Calculated properties

SiP [C2/m] was studied in r2SCAN+D4, where its unit-cell volume equals 497.1 Å³ and its number of atoms in the cell equals 24.
rhombohedral CsGeCl3 [R3m] was studied in DFT-LDA, where its unit-cell volume (hexagonal axes) equals 410.5 Å³ and its number of atoms in the cell equals 15.